Calculated properties

Ti2Al3 (Fmmm)
functional: PBEsol+DMFT
electronic specific-heat coefficient γ: 8.885 mJ/(mol K²)

RhPtAl2 (P4/mmm)
functional: PBEsol+DMFT
electronic specific-heat coefficient γ: 2.408 mJ/(mol K²)

rhombohedral Co3MgNiSc (R3m)
functional: PBEsol+DMFT
electronic specific-heat coefficient γ: 56.202 mJ/(mol K²)

tetragonal BaLaO6Ru2 (P4/mmm)
functional: PBEsol+DMFT
electronic specific-heat coefficient γ: 45.00 mJ/(mol K²)

orthorhombic Mn5Pt (Cmmm)
functional: PBEsol+DMFT
electronic specific-heat coefficient γ: 67.98 mJ/(mol K²)

orthorhombic Ga2InPd8(001) surface (Immm), t_film = 6.1 Å
functional: PBEsol+DMFT
electronic specific-heat coefficient γ: 11.49 mJ/(mol K²)

NbMn2Ga (Fm-3m)
functional: PBEsol+DMFT
electronic specific-heat coefficient γ: 62.80 mJ/(mol K²)

monoclinic HfN2Ta2Ti (Pm)
functional: PBEsol+DMFT
electronic specific-heat coefficient γ: 4.566 mJ/(mol K²)

Mg2Ru2Sn, thin film exposing the (100) face, about 10 Å thick, orientation given in the ordered crystal's axes, with cadmium in place of the outermost magnesium
functional: PBEsol+DMFT
electronic specific-heat coefficient γ: 20.565 mJ/(mol K²)

tetragonal Cu3GaS4 (I-42m)
functional: PBEsol+DMFT
electronic specific-heat coefficient γ: 13.888 mJ/(mol K²)

rhombohedral Al4Co2Cu (R-3m)
functional: PBEsol+DMFT
electronic specific-heat coefficient γ: 6.531 mJ/(mol K²)

tetragonal Nb4W5 (I4/mmm), under uniaxial strain of +3.6% in the [110] direction, other dimensions fixed
functional: PBEsol+DMFT
electronic specific-heat coefficient γ: 12.690 mJ/(mol K²)

monoclinic Ag3Au4CuO8 (Pm)
functional: PBEsol+DMFT
electronic specific-heat coefficient γ: 10.50 mJ/(mol K²)

Nb6NiGa (Pm-3)
functional: PBEsol+DMFT
electronic specific-heat coefficient γ: 34.816 mJ/(mol K²)

cubic FeGaHfRu (F-43m)
functional: PBEsol+DMFT
electronic specific-heat coefficient γ: 22.916 mJ/(mol K²)

tetragonal AgTi4Zn (P4/mmm)
functional: PBEsol+DMFT
electronic specific-heat coefficient γ: 12.024 mJ/(mol K²)

tetragonal PtRh (P4/mmm)
functional: PBEsol+DMFT
electronic specific-heat coefficient γ: 9.726 mJ/(mol K²)

trigonal S6TiV5 (P-31m)
functional: PBEsol+DMFT
electronic specific-heat coefficient γ: 43.07 mJ/(mol K²)

LuNiAl2 (Cmcm)
functional: PBEsol+DMFT
electronic specific-heat coefficient γ: 3.924 mJ/(mol K²)

tetragonal AlNiSc2 (P4/mmm)
functional: PBEsol+DMFT
electronic specific-heat coefficient γ: 6.956 mJ/(mol K²)

tetragonal LuNi2Si2 (I4/mmm), -2% uniaxial deformation along [100]
functional: PBEsol+DMFT
electronic specific-heat coefficient γ: 8.210 mJ/(mol K²)

hexagonal Co3Pd (P-6m2)
functional: PBEsol+DMFT
electronic specific-heat coefficient γ: 100.64 mJ/(mol K²)

cubic MgRh2Ta (Fm-3m)
functional: PBEsol+DMFT
electronic specific-heat coefficient γ: 7.872 mJ/(mol K²)

A15 Mo3Si
functional: PBEsol+DMFT
electronic specific-heat coefficient γ: 4.924 mJ/(mol K²)